{"formula": "trigonal titanium niobium aluminum carbide TiNb2AlC2", "sg": "P3m1", "xc": "PET-OMat-S (machine-learned potential)", "ΔH_f [eV atom⁻¹]": -0.7}
{"formula": "monoclinic lithium europium molybdenum oxide LiEuMo2O8", "sg": "P2/c", "xc": "r²SCAN", "ΔH_f [eV atom⁻¹]": -2.4}
{"formula": "tetragonal Rh2NiAl intermetallic", "sg": "P4/mmm", "xc": "r²SCAN", "ΔH_f [eV atom⁻¹]": -0.6}
{"formula": "Pd2InTe", "sg": "P21/c", "xc": "r²SCAN", "ΔH_f [eV atom⁻¹]": -0.5}